Calculated properties

LDA predicts that CuBi in #166 has a volume of the unit cell (hexagonal axes, Z = 3) of 123.3 Å³ and a volume per atom of 20.54 Å³.
r²SCAN gives Cu3InSb in P-6m2 a volume of the unit cell of 86.96 Å³ and a number of atoms in the cell of 5.
r²SCAN gives CrPd5Au6 in #71 (remark: not the ground state) a volume of the unit cell of 388.2 Å³ and a number of atoms in the cell of 24.
optB88-vdW gives HfTiMoPd in P4mm a volume of the unit cell (Z = 1) of 68.25 Å³.
RPBE gives MoIr in #221 a volume of the unit cell of 31.36 Å³ and a number of atoms in the cell of 2.
vdW-DF-cx gives BaCaS2 in #166 a volume of the unit cell (hexagonal axes) of 327.8 Å³ and a number of atoms in the cell of 12.
PET-OMat-S (machine-learned potential) predicts that SrCa3Ge6 in #6 has a volume of the unit cell (10 atoms) of 290.5 Å³.
rev-vdW-DF2 predicts that LaPdBi2 in #129 has a volume of the unit cell (8 atoms) of 216.5 Å³ and a volume per atom of 27.06 Å³.
r²SCAN predicts that NiAu3 in #139 has a volume of the unit cell (Z = 2) of 126.3 Å³ and a volume per atom of 15.79 Å³.
PET-MAD-S 1.6 (machine-learned potential) predicts that InGa3Al2P2As4 in Pm has a volume of the unit cell (12 atoms) of 274.6 Å³.
GGA-PBEsol gives HgGeTeO6 in #149 a volume of the unit cell of 112.0 Å³, a number of atoms in the cell of 9 and a volume per atom of 12.44 Å³.
GGA-PBE predicts that Sn4SiGe3N8 in #1 has a volume of the unit cell of 269.4 Å³ and a number of formula units Z of 1.